When LiIn3As2Se2 (P-4m2) is calculated with r2SCAN+rVV10, the VB1–VB2 splitting is 0.00 eV.
When Y5Ge2Sb (I4/mcm) is calculated with r²SCAN, the 5s-projected electron count per Sb site in the occupied bands is 1.5, the Sb 5s-band center vs. E_F (occupied states) is -9.93 eV, the 5p-projected electron count per Sb site in the occupied bands is 3.8 and the Sb 5p-band center vs. E_F (occupied states) is -3.19 eV.
We ran DFT-LDA on cubic spinel Zn2GeO4 and found that its average ε_∞ is 4.527, its polarization-averaged long-wavelength refractive index is 2.128 and its birefringence (n_e − n_o) is 0.000. Measurements on Zn2GeO4 (hexagonal, R-3) find a refractive index of 1.769 (at 589 nm, in the basal plane).
When Fe5Co (P2/m) is calculated with MEAM (force field), the atomic volume is 11.6 Å³/atom.